Computed values

Calculations on CaBi₂O₉P₂ (No. 62) with r²SCAN yield a field gradient Vzz (Ca) of -4.10 ×10²¹ V/m², a field gradient's asymmetry (Ca) of 0.16, a quadrupole coupling size (Ca) of 4.05 MHz and a highest NQR line (Ca) of 0.865 MHz.
Calculations on MoRh (P4/mmm) with HSEsol yield a density of states within about 0.4 eV of the Fermi level of 0.417 states/eV per atom and a highest zone-centre vibration of the computed cell of 245.5 cm⁻¹.
With r²SCAN, we obtain for GaCu₃Li₂ (No. 166) a bulk modulus of 81 GPa.
With PBEsol, we obtain for CoAg₂SiTe₄ (No. 121) (+1.6% biaxial strain in the (001) plane) a volume of 27.7 Å³ per atom.
With r²SCAN, we obtain for Pd₂Rh₂Hf₃ (No. 12) a mean Bader charge (Hf) of 1.63 e, a mean Bader charge (Rh) of -1.38 e and a mean Bader charge (Pd) of -1.08 e.
With r²SCAN, we obtain for VTaSi₄ (No. 8) a density of 6.335 g/cm³, a mean distance to the nearest neighbour of 2.533 Å, a lattice constant a of 9.209 Å, a lattice constant b of 2.726 Å, a lattice constant c of 7.975 Å and a β of the conventional cell of 115.7 °.
Calculations on La₃SrAs₄ (No. 13) with r²SCAN+rVV10 yield a states at the Fermi level of 0.76 per eV per atom.
With r²SCAN+rVV10, we obtain for C₄H₁₁GaN₂S₂ (No. 14) an elastic constant (C11) of 51.7 GPa, an elastic constant (C12) of 12.6 GPa, an elastic constant (C13) of 11.8 GPa, an elastic constant (C22) of 30.8 GPa, an elastic constant (C23) of 17.5 GPa and an elastic constant (C33) of 24.2 GPa.
Calculations on holes in BeZnGe2As4 (I-4) with HSE06 + SOC yield a Seebeck coefficient at 600 K (doping 1e+18 per cm³) of 542 μV/K, a Seebeck coefficient at 600 K (doping 1e+19 per cm³) of 347 μV/K, a Seebeck coefficient at 600 K (doping 1e+20 per cm³) of 175 μV/K and a Seebeck coefficient at 600 K (doping 1e+21 per cm³) of 68 μV/K.
With r²SCAN, we obtain for the (001) surface of Sc2Mn3Ru (C2/m) (ending in 3 Mn over Sc and, on the other side, ending in Sc over Ru) a mean surface energy of 1.91 J/m² and a mean tensile surface stress averaged over directions of 0.7 N/m.
Calculations on Ca2Zn2Sb2O (P63/mmc) with AM05+U yield a hole mass (harmonic mean over directions) of 0.156 m_e.
Calculations on Fe (Fm-3m) (+1% uniaxial strain along [111]) with PBEsol yield a lattice constant a of 3.415 Å, a density of 9.311 g/cm³, a mean distance to the nearest neighbour of 2.406 Å, a shortest distance from Fe to its first shell of neighbours of 2.406 Å, a longest distance from Fe to its first shell of neighbours of 2.424 Å and a mean transverse strain of -0.158 %. In the lab, unstrained Fe (Im-3m) shows a density of 7870 kg/m³ (at STP). In the lab, unstrained Fe (fcc, Fm-3m) shows a = 3.59 Å (metastable fcc phase).
Calculations on AuCrSnS3 (Cmcm) with r²SCAN yield a mean Bader basin volume (Au) of 24.2 Å³, a mean Bader basin volume (Cr) of 10.1 Å³, a mean Bader basin volume (Sn) of 19.9 Å³ and a mean Bader basin volume (S) of 23.4 Å³.
With r²SCAN, we obtain for KAcS2 (R-3m) an energy of formation of -2.19 eV per atom.
With r²SCAN, we obtain for the (110) surface of ScSn3 (Cmcm) (ending in Sn over Sn, Sn and Sc) a work function of 4.33 eV.
With r²SCAN+rVV10, we obtain for a PrH₂(111) [Fm3̄m]/SrY₂O₄(001) [Pnma] stack (remark: this method failed a lab check: work of separation) a work of separation of 0.92 J/m².
Calculations on NaBiMnCl6 (P-31c) with r²SCAN+U+rVV10 yield a distance to the next valence band of its spin of 0.00 eV.
With r²SCAN+rVV10, we obtain for ZnMg₂S₃ (No. 36) a bulk modulus of 67 GPa.
With r²SCAN+rVV10, we obtain for CuSrSb (No. 194) (at 300 K) a frequency below which heat is carried (50%) of 59 cm-1 and a frequency below which heat is carried (90%) of 113 cm-1.
With r²SCAN, we obtain for zinc silicate-V (No. 74) a strongest infrared line of 877 cm-1, a strongest infrared line's intensity of 971 km/mol, a total infrared intensity of 4926 km/mol and a highest polar longitudinal frequency of 1002 cm-1.
With r²SCAN, we obtain for PdNi₃Zr₃As₄ (No. 6) a mean Bader basin volume (Zr) of 13.8 Å³, a mean Bader basin volume (Ni) of 13.4 Å³, a mean Bader basin volume (Pd) of 17.4 Å³ and a mean Bader basin volume (As) of 21.0 Å³.
Calculations on Mn₂TiV₃P₆O₂₄ (No. 146) with r²SCAN yield a nearest neighbours (P–O) of 1.51 Å, a nearest neighbours (Ti–O) of 1.87 Å, a nearest neighbours (V–O) of 1.90 Å and a nearest neighbours (Mn–O) of 2.20 Å.
Calculations on PdYGeSi(131) (No. 63) with r²SCAN+rVV10 yield a work function of 4.11 eV.
Calculations on KSb2(PO4)(SO4)2 (P-1) with r²SCAN + SOC yield a valence spin splitting of 0.00 meV, a valence spin splitting coefficient α of 0.00 eV Å, a conduction spin splitting of 0.00 meV and a conduction spin splitting coefficient α of 0.00 eV Å.
With HSE06, we obtain for C12H16Cl2CuN4O8 (P-1) a calculated least direct gap of 4.36 eV.
With r²SCAN, we obtain for MoTiZr₂N₄ (No. 10) a lattice constant a of 5.342 Å, a lattice constant b of 3.161 Å, a lattice constant c of 5.506 Å, a density of 7.262 g/cm³, a mean distance to the nearest neighbour of 2.188 Å and a β of the conventional cell of 109.9 °.
With r²SCAN+U, we obtain for Ti₂Cr₃La₃Ba₂O₁₅ (No. 65) a distance to the next valence band of its spin of 0.00 eV.
Calculations on Pb₂MgSSe₂ (No. 36) with PET-MAD-S 1.6 (machine-learned potential) yield a volume of 27.6 Å³ per atom.
With r²SCAN+rVV10, we obtain for PaTh₃Se₄ (No. 139) a permittivity at 633 nm (ε1) of -10 and a permittivity at 633 nm (ε2) of 8.0.
With HSE06, we obtain for NiCu₂Ge (No. 139) a calculated band gap of 0.00 eV.
Calculations on CoK₂O₂ (No. 14) with HSE06 yield an electronic permittivity of 2.84, a refractive index of 1.69, a birefringence of 0.114, a reflectance below the gap of 0.065 and an electronic polarisability of 8.66 Å³ per formula unit.
Calculations on BaGa₄Se₇ (BGSe) (No. 7) with r²SCAN+rVV10 yield an electron density of states mass of 0.24 m_e, an effective density of conduction states at 300 K of 2.9e+18 per cm³, a distance to the next conduction band of 0.24 eV, a hole mass of 0.95 m_e, a hole density of states mass of 1.4 m_e and an effective density of valence states at 300 K of 4.2e+19 per cm³.